Calculated properties

formula & symmetry & method & result \\
\hline
cesium gadolinium beryllium fluoride (CsGdBeF₆) & P2₁/m, #11 & DFT (r2SCAN) & unit cell volume (Z = 2) 272.2 Å³ \\
LaZnTl intermetallic & P6₃mc, #186 & DFT-PBE & unit cell volume (Z = 2) 159.3 Å³ \\
LuPaIr₂ intermetallic & Amm2, #38 & DFT (r2SCAN) & unit cell volume (8 atoms) 163.6 Å³; volume per atom 20.45 Å³ \\
SrFeH8 & P4/nmm & DFT (r2SCAN) & unit cell volume (20 atoms) 161.0 Å³; volume per atom 8.050 Å³ \\
Na₃Fr₂Br₂Cl₃ & Cm, #8 & DFT-PBEsol & unit cell volume 643.1 Å³; number of atoms in the cell 20; volume per atom 32.16 Å³ \\
GdCu₄Ga₈ intermetallic & Fmmm, #69 & PBE+U & unit cell volume 835.1 Å³; number of atoms in the cell 52; volume per atom 16.06 Å³ \\
Cs₂CO₃ & P2₁/c, #14 & BLYP & unit cell volume 577.4 Å³; number of formula units Z 4; volume per atom 24.06 Å³ \\
FeCo₃ intermetallic & Pm-3m, #221 & DFT (r2SCAN) & unit cell volume 44.17 Å³; number of formula units Z 1 \\
Ge₃Si & P3m1, #156 & PBE+D3(BJ) & unit cell volume 178.4 Å³; number of formula units Z 2 \\
thallium iron chloride (TlFe₂Cl₆) & C2/c, #15 & DFT (r2SCAN) & unit cell volume 1123 Å³; number of atoms in the cell 36 \\
V₃Mo₃Ru intermetallic & P2₁/m, #11 & DFT (r2SCAN) & unit cell volume 199.6 Å³; number of atoms in the cell 14 \\
NbPtCu₃Ni intermetallic & R3m, #160 & DFT (r2SCAN) & unit cell volume (hexagonal axes, 18 atoms) 228.2 Å³ \\
TaMo₅Mn₂Ru₄ intermetallic & I4mm, #107 & DFT (r2SCAN) & unit cell volume (Z = 2) 344.2 Å³ \\
1T-HfSe2 & P-3m1 & r2SCAN+rVV10 & unit cell volume (3 atoms) 75.59 Å³; volume per atom 25.20 Å³ \\
rubidium sodium cobalt fluoride (Rb₂NaCoF₆) & Fm-3m, #225 & r2SCAN+rVV10 & unit cell volume (Z = 4) 556.0 Å³; volume per atom 13.90 Å³ \\
SrBaH₂Br₄ & Pm, #6 & PET-OMAD-S+D3(BJ) (machine-learned potential) & unit cell volume (8 atoms) 205.6 Å³; volume per atom 25.70 Å³ \\